KC₂N₂Br (space group C2/m, #12)
functional: PBEsol
lattice constant a: 7.323 angstrom
b-axis length: 4.418 angstrom
unit-cell parameter c: 9.067 angstrom
mass per unit volume: 1.940 g/cm^3
mean NN distance: 1.601 angstrom
Br–neighbour distance averaged over the 2 closest atoms: 2.095 angstrom

TbB₄ (space group P4/mbm, #127)
functional: BLYP
lattice constant a: 7.165 angstrom
unit-cell parameter c: 4.076 angstrom
experiment: a = 7.118, c = 4.029 Å (tetragonal)